Calculated properties

Q: What does DFT (r2SCAN) give for PdAg$_{6}$Cl$_{8}$ in Fm$\bar{3}$m, No. 225?
A: The unit cell volume is 1347 Å³ and the number of atoms in the cell is 60.

Q: What does hybrid DFT (HSE06) give for alpha-Ti$_{4}$Bi$_{2}$O$_{11}$?
A: The unit cell volume is 833.0 Å³, the number of formula units Z is 4 and the volume per atom is 12.25 Å³.

Task: estimate the CHGNet 0.3.0 (machine-learned potential) result for Ge$_{2}$N$_{2}$O in Cc, No. 9.
Answer: unit cell volume (20 atoms) 272.7 Å³

Q: What does DFT (PBE) give for In$_{4}$NPAs$_{2}$ in P1, No. 1?
A: The unit cell volume is 398.3 Å³ and the number of atoms in the cell is 16.

Task: estimate the DFT (r2SCAN) result for PtVTa$_{2}$ in Ama2, No. 40.
Answer: unit cell volume (16 atoms) 259.2 Å³ and volume per atom 16.20 Å³

Task: estimate the rVV10 result for Mg$_{6}$TeS$_{5}$ in Cm, No. 8.
Answer: unit cell volume (Z = 2) 615.4 Å³

Q: What does DFT (r2SCAN) give for CuRh$_{2}$Mo in I4/mmm, No. 139?
A: The unit cell volume is 108.8 Å³, the number of atoms in the cell is 8 and the volume per atom is 13.60 Å³.

Task: estimate the DFT (PBEsol) result for hexagonal diamond Si in P63/mmc.
Answer: unit cell volume 80.22 Å³ and number of atoms in the cell 4

Q: What does DFT (PBE) give for Hf$_{4}$CN$_{3}$ in R$\bar{3}$m, No. 166?
A: The unit cell volume (hexagonal axes, 24 atoms) is 283.8 Å³.

Q: What does DFT (LDA) give for TaMnPd2 in I4/mmm (remark: not the ground state)?
A: The unit cell volume is 112.2 Å³ and the number of atoms in the cell is 8.

Q: What does PET-OMAD-S (machine-learned potential) give for δ-WN?
A: The unit cell volume is 20.21 Å³ and the number of formula units Z is 1.

Task: estimate the DFT (r2SCAN) result for wurtzite-stannite CdCu$_{2}$SiSe$_{4}$.
Answer: unit cell volume (16 atoms) 358.6 Å³ and volume per atom 22.41 Å³

Q: What does r2SCAN+rVV10 give for Sc$_{2}$ZnS$_{4}$ in Fd$\bar{3}$m, No. 227?
A: The unit cell volume is 1143 Å³, the number of atoms in the cell is 56 and the volume per atom is 20.41 Å³.

Task: estimate the DFT (r2SCAN) result for ZnCdTe$_{2}$ in Pm, No. 6.
Answer: unit cell volume (16 atoms) 508.4 Å³

Task: estimate the SevenNet-l3i5 (machine-learned potential) result for AlBP$_{2}$ in P3m1, No. 156.
Answer: unit cell volume 63.00 Å³, number of formula units Z 1 and volume per atom 15.75 Å³

Q: What does DFT (r2SCAN) give for Ta3CoB4 in Cmcm?
A: The unit cell volume is 329.6 Å³, the number of atoms in the cell is 32 and the volume per atom is 10.30 Å³.

Q: What does DFT (r2SCAN) give for ZnGaAlSe4 in I-4?
A: The unit cell volume is 338.5 Å³, the number of atoms in the cell is 14 and the volume per atom is 24.18 Å³.

Task: estimate the DFT (r2SCAN) result for Ag$_{3}$Mg$_{3}$Sc$_{4}$ in P4/mmm, No. 123.
Answer: unit cell volume 209.6 Å³, number of formula units Z 1 and volume per atom 20.96 Å³

Task: estimate the r2SCAN+rVV10 result for Au$_{3}$KCs$_{4}$Cl$_{2}$ in P4mm, No. 99.
Answer: unit cell volume 340.7 Å³ and number of formula units Z 1

Task: estimate the r2SCAN-L result for defect chalcopyrite Ga$_{2}$HgSe$_{4}$.
Answer: unit cell volume 368.9 Å³, number of formula units Z 2 and volume per atom 26.35 Å³

Q: What does DFT (r2SCAN) give for KLaTi2O6 in Amm2?
A: The unit cell volume (20 atoms) is 238.8 Å³.

Task: estimate the MACE-MPA-0 (machine-learned potential) result for Mn$_{2}$TaTi$_{3}$ in P4/mmm, No. 123.
Answer: unit cell volume (6 atoms) 87.56 Å³

Task: estimate the PET-MAD-S 1.6 (machine-learned potential) result for VTa$_{5}$C$_{6}$ in C2/m, No. 12.
Answer: unit cell volume 258.7 Å³, number of atoms in the cell 24 and volume per atom 10.78 Å³

Q: What does DFT (PBE) give for PbBaF$_{2}$I$_{2}$ in R$\bar{3}$m, No. 166?
A: The unit cell volume (hexagonal axes, Z = 3) is 612.8 Å³.

Q: What does DFT (r2SCAN) give for GaBPAs in Pmm2, No. 25?
A: The unit cell volume (Z = 1) is 67.05 Å³.

Q: What does PET-OMAD-S (machine-learned potential) give for AlGaN$_{2}$ in P3m1, No. 156?
A: The unit cell volume is 43.72 Å³ and the number of formula units Z is 1.

Q: What does DFT (PBE) give for wurtzite CuI?
A: The unit cell volume (4 atoms) is 114.1 Å³.

Task: estimate the HISS+SOC result for MgHg2ZnTe4 in P-4m2.
Answer: unit cell volume (8 atoms) 260.5 Å³

Q: What does DFT (LDA) give for trigonal Se in P3221 (remark: doubtful: it relaxed to a cell whose proportions differ from the given one's by over 8%)?
A: The unit cell volume is 68.34 Å³ and the number of atoms in the cell is 3.

Task: estimate the r2SCAN+U result for LiV$_{2}$O$_{7}$P in P2$_{1}$, No. 4.
Answer: unit cell volume (22 atoms) 233.9 Å³

Q: What does DFT (r2SCAN) give for BiIn$_{3}$Au$_{2}$Ag$_{10}$ in Pmmm, No. 47?
A: The unit cell volume is 303.1 Å³, the number of formula units Z is 1 and the volume per atom is 18.94 Å³.

Q: What does r2SCAN+D3(BJ) give for Ga4SeS3 in P3m1?
A: The unit cell volume (8 atoms) is 179.0 Å³ and the volume per atom is 22.38 Å³.